compound, space group, case, method, remark, result
BaZnIn3, I4mm, "(100) surface, 9.4 Å film", PBEsol+D3(BJ), doubtful: it includes the strain energy of another functional's geometry, surface energy 1.06 J/m²
amorphous Ti55Al27Nb18, -, -, DFT (r2SCAN), a learned potential made the glass; some cells are partly ordered; this method failed its lab check, total thermal conductivity (600 K) 8.88 W/(m K)